Computed values

WO3 (#9) by r2SCAN+U, harmonic => lowest optical phonon at Γ (negative if imaginary) by r2SCAN+U 52 cm⁻¹, highest phonon at Γ without the LO shift by r2SCAN+U 1006 cm⁻¹, lowest phonon among the waves that double the cell (negative if imaginary) by r2SCAN+U 33 cm⁻¹, most imaginary phonon (negative, or 0 if there is none) by r2SCAN+U 0 cm⁻¹, top of the phonon spectrum by r2SCAN+U 1014 cm⁻¹, mean phonon frequency by r2SCAN+U 412 cm⁻¹
LiNi3O4 (#221) by r2SCAN+U, harmonic => lowest optical phonon at Γ (negative if imaginary) by r2SCAN+U 164 cm⁻¹, highest phonon at Γ without the LO shift by r2SCAN+U 492 cm⁻¹, lowest phonon among the waves that double the cell (negative if imaginary) by r2SCAN+U 143 cm⁻¹, most imaginary phonon (negative, or 0 if there is none) by r2SCAN+U 0 cm⁻¹, top of the phonon spectrum by r2SCAN+U 512 cm⁻¹, mean phonon frequency by r2SCAN+U 332 cm⁻¹